{"compound": "BaSrMnO4", "space_group": "I4mm", "method": "hybrid DFT (HSE06)", "max. abs. magnetic moment per Mn atom (within atomic spheres) [Bohr magnetons]": 2.63}
{"compound": "tetragonal K2SeI4", "space_group": "I4/mmm, #139", "system": "applied [001]–[110] shear of +1.12%", "method": "r2SCAN-L", "calculated direct gap E_g,dir [eV]": 1.548}
{"compound": "trigonal Na2Pt2In", "space_group": "P-3m1, #164", "method": "r2SCAN+rVV10", "calculated density [g cm⁻³]": 8.63, "decomposition energy (negative if stable) [meV atom⁻¹]": 93, "cohesive energy (E_coh) [eV per atom]": 3.75, "density of states at the Fermi level [per eV per atom]": 0.31}
{"compound": "NiSi on GaAs(110)", "method": "r2SCAN with HSE06 band edges", "remark": "this method failed a lab check: a barrier's change between two contacts on one III–V crystal; this method failed a lab check: a barrier's change between two nitrides or other such compounds on Si or Ge", "n-SBH [eV]": 0.596, "p-SBH [eV]": 0.629}
{"compound": "SrMg2InSn", "space_group": "I4mm", "system": "+1.8% shear strain between [110] and [001]", "method": "DFT (r2SCAN)", "softest optical mode frequency at q = 0 (negative if unstable) [cm⁻¹]": 73.06}
{"compound": "KNaLi2(SO4)2", "space_group": "P212121", "method": "r2SCAN+SOC", "valence-band spin splitting Δ_v [meV]": 0.00, "spin-splitting energy ΔE (CB) [meV]": 0.00}
{"compound": "monoclinic BaCu(SeO3)2(1 0 0) slab", "space_group": "C2/c, #15", "system": "O termination above Se", "method": "DFT (r2SCAN)", "γ_surf [J m-2]": 0.2}
{"compound": "tetragonal Sc2Ag2Cu2MgIn", "space_group": "P-4m2, #115", "method": "DFT (r2SCAN)", "atomic volume [Å³ per atom]": 18}
{"compound": "tetragonal V4Mn5Zn", "space_group": "P4/mmm, #123", "method": "DFT (r2SCAN)", "PDOS(E_F) of vanadium 3d orbitals per eV per atom of V": 0.55, "PDOS(E_F) of manganese 3d orbitals per eV per atom of Mn": 0.22, "PDOS(E_F) of zinc 3d orbitals per eV per atom of Zn": 0.004}
{"compound": "hexagonal Hf3RhCo2Al3(10-10) slab", "space_group": "P-62m, #189", "system": "t_film = 17.8 Å", "method": "hybrid DFT (HSE06)", "remark": "doubtful: it includes the strain energy of another functional's geometry", "γ_surf [J m-2]": 2.3}
{"compound": "α-Tb2S3", "system": "point defect Cl_S, Wyckoff 4c, x = 0.27, y = 0.25, z = 0.2", "method": "r2SCAN with HSE06 band edges", "remark": "Its formation energy is below zero at every Fermi level, so either the crystal takes up this defect in bulk, or a competing phase that would limit it isn't listed; 4f levels left out", "(+/0) donor level above the valence band [eV]": 1.30, "(+/0) donor level below the conduction band [eV]": 0.02}
{"compound": "rhombohedral MnMoF6", "space_group": "R-3, #148", "method": "r2SCAN+SOC", "spin magnetization [T]": 0.31}
{"compound": "Mo3Ge(110) (Pm-3n)/BeTe(110) (F-43m) interface", "method": "r2SCAN+rVV10 with HSE06 band edges", "remark": "this method failed a lab check: a barrier's change between two metals on one substrate", "n-SBH [eV]": 1.07, "p-SBH [eV]": 1.31}
{"compound": "1T-HfS2", "system": "point defect Al_Hf, under the most favorable growth conditions for the defect", "method": "r2SCAN+rVV10 with HSE06 band edges", "remark": "further charges may be stable", "defect formation energy at the valence band maximum (q = +1) [eV]": 1.54, "defect formation energy at the valence band maximum (q = -1) [eV]": 1.72}
{"compound": "FeZn2Ga", "space_group": "I4/mmm", "method": "DFT (r2SCAN)", "ε_2 at 3 eV excluding the intraband (Drude) term": 22, "ε_2 at 5 eV excluding the intraband (Drude) term": 11}
{"compound": "rhombohedral MgAu12Al6", "space_group": "R-3, #148", "method": "DFT (r2SCAN)", "5d-projected electron count per Au site in the occupied bands": 9.7, "E_F-referenced center of mass of the occupied Au 5d partial DOS [eV]": -5.11, "3p-projected electron count per Al site in the occupied bands": 2.4, "E_F-referenced center of mass of the occupied Al 3p partial DOS [eV]": -4.34}
{"compound": "AuSn4(010) (Ccce)/LaSF(001) (P4/nmm) interface", "method": "r2SCAN+rVV10", "d_min (film–substrate) [Å]": 2.48, "interface dipole barrier [eV]": -0.382}
{"compound": "monoclinic ordered GeTe0.8Se0.2", "space_group": "C2/m, #12", "method": "r2SCAN+rVV10", "Pugh ratio (K/G)": 1.20, "longitudinal elastic wave velocity (v_l) [km s⁻¹]": 4.38, "sound velocity v_T (shear mode) [km s⁻¹]": 2.75, "average acoustic velocity [km s⁻¹]": 3.03, "Debye temperature [K]": 308, "glass limit of κ_lat [W m-1 K-1]": 0.64}
{"compound": "HfTaIn4", "space_group": "P4/mmm", "system": "-1% biaxial strain in the (001) plane", "method": "DFT (PBEsol)", "softest optical mode frequency at q = 0 (negative if unstable) [cm⁻¹]": 62.26}
{"compound": "orthorhombic Y4PtTe3", "space_group": "Cmmm, #65", "method": "r2SCAN+rVV10", "volume-normalised absorption cross-section of a small spherical particle in water over 400–700 nm [μm²/μm³]": 11, "volume-normalised absorption cross-section of a small spherical particle in water over 700–1350 nm [μm²/μm³]": 14}
{"compound": "triclinic Ba6Ti2Nb10Si8O51", "space_group": "P1, #1", "method": "DFT (r2SCAN)", "⟨V_Bader⟩(Ba) [Å^3]": 23.3, "⟨V_Bader⟩(Ti) [Å^3]": 8.0, "⟨V_Bader⟩(Nb) [Å^3]": 9.0, "⟨V_Bader⟩(Si) [Å^3]": 2.8, "⟨V_Bader⟩(O) [Å^3]": 15.7}
{"compound": "Mg2Ni3Si Laves phase", "method": "DFT (r2SCAN)", "softest optical mode frequency at q = 0 (negative if unstable) [cm⁻¹]": 133.8}
{"compound": "La2ZnS4", "space_group": "Pnma", "method": "r2SCAN+rVV10", "Bader partial charge averaged over La sites [e]": 1.97, "Bader partial charge averaged over Zn sites [e]": 0.94, "Bader partial charge averaged over S sites [e]": -1.22}
{"compound": "Cu3Au-type Ni3In", "system": "uniaxially strained by +1.2% along [001]", "method": "DFT (PBEsol)", "softest optical mode frequency at q = 0 (negative if unstable) [cm⁻¹]": 129.5}